Simulation summary

[DFT-r2SCAN] GeSi2O6 (C2/c): Fröhlich coupling constant α for electrons = 1.86, electron polaron stabilization energy = 167 meV, effective mass of the electron polaron = 0.79 mₑ, Fröhlich polaron coupling constant for holes = 4.40, polaron binding energy for holes = 412 meV, hole-polaron mass m_pol = 11 mₑ
[DFT-r2SCAN] rhombohedral B₆HfO₁₈Sr₇ (R3̄, #148): Fröhlich coupling constant α for electrons = 3.41, electron polaron stabilization energy = 190 meV, effective mass of the electron polaron = 1.4 mₑ, Fröhlich polaron coupling constant for holes = 12.5, averaged LO-phonon energy E_LO = 53 meV